DFT results

Task: estimate the optB88-vdW result for monoclinic Li2TeI3Br3 (Cm).
Answer: volume of the conventional unit cell 583.4 Å³ and number of atoms in the cell 18

Task: estimate the vdW-DF2 result for monoclinic Ag2Au4In (Cm).
Answer: volume of the conventional unit cell (Z = 2) 297.4 Å³

Q: What does r²SCAN+rVV10 give for rhombohedral Sr3Zn2Sn2N6 (R-3m)?
A: The volume of the conventional unit cell (hexagonal axes) is 542.1 Å³ and the number of atoms in the cell is 39.

Q: What does SevenNet-l3i5 (machine-learned potential) give for cubic Nb6NiAu (Pm-3)?
A: The volume of the conventional unit cell (8 atoms) is 139.3 Å³.

Q: What does DFT (r2SCAN) give for tetragonal VNi12CuZn2 (I4/mmm)?
A: The volume of the conventional unit cell (32 atoms) is 347.8 Å³.

Q: What does PET-OMAD-S (machine-learned potential) give for monoclinic WMoSi4 (C2/m)?
A: The volume of the conventional unit cell (12 atoms) is 159.9 Å³.

Q: What does r²SCAN+rVV10 give for CuMg2AlSe4 (I-42m)?
A: The volume of the conventional unit cell is 378.1 Å³ and the number of atoms in the cell is 16.

Task: estimate the DFT (r2SCAN) result for monoclinic InSbTe2 (C2/m).
Answer: volume of the conventional unit cell (Z = 2) 256.6 Å³

Q: What does TPSSh give for rhombohedral RbK2YI6 (R-3)?
A: The volume of the conventional unit cell (hexagonal axes) is 1561 Å³ and the number of atoms in the cell is 30.

Q: What does DFT-PBEsol give for PtPd3Ge2Si2 (Pm)?
A: The volume of the conventional unit cell (Z = 1) is 122.6 Å³ and the volume per atom is 15.32 Å³.

Q: What does DFT (LDA) give for cubic ScRuNiAl (F-43m)?
A: The volume of the conventional unit cell (16 atoms) is 217.1 Å³ and the volume per atom is 13.57 Å³.

Q: What does DFT-PBE give for cubic perovskite BaTiO3?
A: The volume of the conventional unit cell (5 atoms) is 65.60 Å³.